PET-OMat-S (machine-learned potential) run on scandium gallium nitride ScGaN₂ (P4/mmm) finished: unit-cell volume (4 atoms) = 43.33 Å³